- S2ScTl in R-3m, temperature: 600, bands: hse06, carriers: electrons, doping: 19: AMSET without the carriers' screening of phonons (r2SCAN's bands fitted to HSE06's, with spin-orbit coupling) POP share of the total electron scattering rate at 600 K (pure crystal) 84 %, electron POP scattering rate at 600 K (undoped crystal) 288.6 per ps, AMSET-predicted Seebeck coefficient α at 600 K for 10¹⁹ cm⁻³ electron doping -438 μV/K